DFT results

* GaNH2F2 (Cmc2_1): r2SCAN+rVV10 cell volume (24 atoms) 236.4 Å³, volume per atom 9.850 Å³
* InAl3Ga4P8 (Pm): MACE-MPA-0 (machine-learned potential) conventional cell volume 344.4 Å³, number of formula units Z 1
* ReBa2AgO6 (Fm-3m): MACE-MPA-0+D3(BJ) (machine-learned potential) unit cell volume 611.8 Å³, number of atoms in the cell 40
* Al2CoLa3O9 (P-3m1): r2SCAN+U cell volume V (Z = 1) 162.9 Å³, volume per atom 10.86 Å³
* Al4NPSb2 (R3m): PET-OMat-S (machine-learned potential) unit cell volume (hexagonal axes) 534.4 Å³, number of atoms in the cell 24
* AuBiSeS (R3m): r2SCAN+rVV10 unit cell volume (hexagonal axes, Z = 3) 357.2 Å³, volume per atom 29.77 Å³
* cupric chromate (CuCrO4) (P2_1/m): r2SCAN+rVV10 cell volume V (Z = 2) 139.2 Å³
* ZnZr5 (P4/mmm): MS-PBEl cell volume V (6 atoms) 130.5 Å³, volume per atom 21.75 Å³
* NiF3 (C2): r2SCAN+U cell volume (Z = 6) 269.0 Å³
* Nb2RuMo4 (R3m): SevenNet-l3i5 (machine-learned potential) cell volume V (hexagonal axes) 339.5 Å³, number of atoms in the cell 21, volume per atom 16.17 Å³
* Al2Co3Fe (P4/mmm): r2SCAN unit-cell volume 68.28 Å³, number of atoms in the cell 6, volume per atom 11.38 Å³
* nickelous oxide (NiO) (P6_3/mmc): r2SCAN+U cell volume 110.2 Å³, number of atoms in the cell 12
* HgCaCs2F6 (Fm-3m): PW91 cell volume (40 atoms) 778.6 Å³
* AlHf5 (P-62m): PBEsol unit-cell volume (Z = 1) 123.0 Å³
* Zr5Sn3C (P63/mcm): PBE cell volume V (18 atoms) 366.5 Å³
* In2AsSb (P3m1): PBEsol cell volume V 125.5 Å³, number of formula units Z 1
* Mo7Si16AsO48 (P2): r2SCAN+U volume of the unit cell 851.0 Å³, number of formula units Z 1
* Nb4Hf3N7 (C2/m): HSE06 unit cell volume (28 atoms) 311.3 Å³
* Ce3EuO4Br4 (P4mm): r2SCAN+rVV10 volume of the conventional unit cell (Z = 1) 244.6 Å³, volume per atom 20.38 Å³
* aluminium diboride (AlB2) (P6/mmm): SCAN volume of the unit cell (3 atoms) 25.52 Å³
* YMg2 (P6_3/mmc): LDA cell volume V 148.0 Å³, number of atoms in the cell 6
* TaTiC2 (P4/mmm): r2SCAN unit cell volume 42.60 Å³, number of atoms in the cell 4, volume per atom 10.65 Å³
* CuAsTe (Pnma): r2SCAN unit-cell volume (Z = 4) 296.5 Å³
* tantalum monoarsenide (TaAs) (I4_1md): PET-OMAD-S (machine-learned potential) unit cell volume (8 atoms) 136.6 Å³
* Co2VSi2 (I4/mmm): HSE12s unit cell volume 117.8 Å³, number of formula units Z 2
* SnSrSe2 (P4/mmm): r2SCAN+rVV10 unit cell volume (Z = 1) 114.8 Å³
* La3CuGeSe7 (P63): optB86b-vdW unit cell volume 609.4 Å³, number of formula units Z 2
* TlSrRbCl6 (P312): r2SCAN+D4 unit-cell volume 308.2 Å³, number of atoms in the cell 9
* GaSc3O6 (R3): PBEsol cell volume V (hexagonal axes, 30 atoms) 353.6 Å³
* MgCdTe2 (P3m1): PBEsol cell volume 270.6 Å³, number of formula units Z 2, volume per atom 33.83 Å³
* GaDy3O6 (Cmc2_1): r2SCAN unit cell volume (40 atoms) 528.8 Å³
* NbTi3HfN5 (R3m): SevenNet-l3i5 (machine-learned potential) unit cell volume (hexagonal axes) 309.6 Å³, number of formula units Z 3, volume per atom 10.32 Å³